Computed values

Tl4Mo5O17 (space group P-1); r2SCAN meta-GGA; mh at 15° to [100]: 1.6 m₀; hole mass along an axis tilted 14° from [1−10]: 4.7 m₀; hole effective mass at 4° from the normal to the ab plane: 17 m₀
YbAlPO (space group Pmc21); r2SCAN meta-GGA; effective mass of holes in the c direction: 5.5 m₀; hole mass along the b-axis: 12 m₀
Hg3AsI3 (space group Pm); r2SCAN+rVV10; hole mass along the b-axis: 0.14 m₀; hole mass 7° off the c-axis: 1.3 m₀; mh at 7° to the (100) plane normal: 5.2 m₀
Bi2Mg4O9 (space group P-3c1); r2SCAN meta-GGA; effective mass of holes in the a–b plane: 7.1 m₀; effective mass of holes in the c direction: 2.8 m₀